Computed values

compound  space group  method  result
RuFeCrSi  F-43m  r2SCAN  minimum Cr–Fe interatomic distance 2.48 Å; minimum Cr–Ru interatomic distance 2.48 Å; minimum Fe–Si interatomic distance 2.48 Å
C16H13NO7Zn  P-1  r2SCAN+rVV10  minimum H–O interatomic distance 0.97 Å; minimum H–C interatomic distance 1.08 Å; minimum C–O interatomic distance 1.23 Å; nearest-neighbour spacing d(C–C) 1.38 Å; minimum N–C interatomic distance 1.38 Å; minimum Zn–O interatomic distance 1.95 Å
MnAg4Cl6F  F-43m  r2SCAN+U+rVV10  minimum Ag–F interatomic distance 2.30 Å; minimum Mn–Cl interatomic distance 2.46 Å
TlTe2S4  C2  r2SCAN+rVV10  minimum Te–S interatomic distance 2.32 Å; minimum Tl–S interatomic distance 2.88 Å